Simulation summary

## Pb3S2BrCl (space group Cm)
r2SCAN results
cell volume (14 atoms): 459.3 Å³
volume per atom: 32.80 Å³

## AlRh2Mn (space group Fm-3m)
optB88-vdW results
cell volume: 220.9 Å³
number of atoms in the cell: 16

## Sr2Pd4Sn3Bi (space group P-4m2)
r2SCAN results
volume of the conventional unit cell: 239.5 Å³
number of atoms in the cell: 10

## Zn4CuAu2 (space group R-3m)
r2SCAN+SOC results
volume of the unit cell (hexagonal axes): 329.4 Å³
number of atoms in the cell: 21